Computed values

PBEsol run on Ta2NbNi2RuB4 in Pmm2 finished: magnetic moment = 0.00 μB per formula unit
HSE06+D3(BJ) run on VMoO5 in P4/n (remark: other calculations of this phase find no net moment) finished: magnetic moment per formula unit = 1.00 μB
LDA run on Ba2SrRuSe6 in I4/m (remark: another spin order may be lower) finished: magnetic moment = 0.79 μB/formula unit
r²SCAN run on Ni5Sn in Cmmm (remark: doubtful) finished: net magnetic moment = 1.89 μB/formula unit